Computed values

With DFT-r2SCAN, we obtain for rubidium lithium cerium oxide (RbLiCeO3) in #63 a unit cell volume (Z = 4) of 392.6 Å³ and a volume per atom of 16.36 Å³.
Calculations on indium gallium arsenide (In3Ga4As7) in #160 with DFT-PBEsol yield a unit cell volume (hexagonal axes, Z = 3) of 1053 Å³.
Calculations on titanium silver nitride (Ti2AgN) in #129 with DFT-r2SCAN yield a unit cell volume (Z = 2) of 108.1 Å³.
With DFT-PBE, we obtain for HfTiZr2O8 in I-42m a unit cell volume of 269.4 Å³, a number of formula units Z of 2 and a volume per atom of 11.22 Å³.